Crystal & Symmetry & Method & Result \\
\hline
orthorhombic CrN & Immm, #71 & r²SCAN & electron density of states mass 0.54 m_e; effective density of conduction states at 300 K 1e+19 per cm³; distance to the next conduction band of its spin 0.00 eV; hole mass 1.0 m_e; hole density of states mass 2.9 m_e; effective density of valence states at 300 K 1.2e+20 per cm³ \\
tetragonal RbClF$_4$ & I4/mcm, #140 & r²SCAN & electron density of states mass 1.8 m_e; effective density of conduction states at 300 K 6.1e+19 per cm³; distance to the next conduction band 0.24 eV; hole mass 26 m_e; hole density of states mass 27 m_e; effective density of valence states at 300 K 3.5e+21 per cm³ \\
Ba2Ge5Si3O18 & P-6 & r²SCAN & electron density of states mass 0.49 m_e; effective density of conduction states at 300 K 8.7e+18 per cm³; distance to the next conduction band 1.61 eV; hole mass 3.7 m_e; hole density of states mass 7.6 m_e; effective density of valence states at 300 K 5.3e+20 per cm³ \\
monoclinic Sr$_2$CoTeO$_6$ & P2$_1$/c, #14 & r2SCAN+U & electron density of states mass 0.43 m_e; effective density of conduction states at 300 K 7.1e+18 per cm³; distance to the next conduction band of its spin 0.71 eV; hole mass 2.9 m_e; hole density of states mass 2.7 m_e; effective density of valence states at 300 K 1.1e+20 per cm³ \\
rhombohedral Yb$_2$(C$_3$H$_2$O$_6$)$_3$·6H$_2$O & R32, #155 & r2SCAN+rVV10 & electron density of states mass 19 m_e; effective density of conduction states at 300 K 2e+21 per cm³; distance to the next conduction band of its spin 0.00 eV; distance to the conduction bottom of the other spin 3.87 eV; hole mass 3.3 m_e; hole density of states mass 2.7 m_e \\
FrTiVF6 & Imma & r2SCAN+U & electron density of states mass 6.5 m_e; effective density of conduction states at 300 K 4.2e+20 per cm³; distance to the next conduction band of its spin 0.13 eV; distance to the conduction bottom of the other spin 0.72 eV; hole mass 5.4 m_e; hole density of states mass 4.2 m_e \\
BaEuAl4O8 & Imm2 & r²SCAN & electron density of states mass 0.35 m_e; effective density of conduction states at 300 K 5.1e+18 per cm³; distance to the next conduction band of its spin 1.85 eV; distance to the conduction bottom of the other spin 0.04 eV; distance to the next valence band of its spin 0.00 eV \\
CdZnF4 & I41/a & r²SCAN & electron density of states mass 0.43 m_e; effective density of conduction states at 300 K 7e+18 per cm³; distance to the next conduction band 4.61 eV; hole mass 8.0 m_e; hole density of states mass 16 m_e; effective density of valence states at 300 K 1.6e+21 per cm³ \\
triclinic PbC$_2$O$_4$ & P$\bar{1}$, #2 & r2SCAN+rVV10 & electron density of states mass 3.2 m_e; effective density of conduction states at 300 K 1.4e+20 per cm³; distance to the next conduction band 0.11 eV; hole mass 1.7 m_e; hole density of states mass 3.6 m_e; effective density of valence states at 300 K 1.7e+20 per cm³ \\
Rb2VCl6 & Immm & r2SCAN+U+rVV10 & electron density of states mass 1.8 m_e; effective density of conduction states at 300 K 5.9e+19 per cm³; distance to the next conduction band of its spin 0.04 eV; distance to the conduction bottom of the other spin 0.82 eV; hole mass 3.7 m_e; hole density of states mass 2.3 m_e \\
orthorhombic Ba$_2$VO$_4$ & Pnma, #62 & r2SCAN+U & electron density of states mass 4.6 m_e; effective density of conduction states at 300 K 2.5e+20 per cm³; distance to the next conduction band of its spin 0.00 eV; distance to the conduction bottom of the other spin 0.59 eV; hole mass 17 m_e; hole density of states mass 14 m_e \\
KAuSe & Cmcm & r2SCAN+rVV10 & electron density of states mass 0.87 m_e; effective density of conduction states at 300 K 2e+19 per cm³; distance to the next conduction band 0.07 eV; hole mass 0.90 m_e; hole density of states mass 1.0 m_e; effective density of valence states at 300 K 2.5e+19 per cm³ \\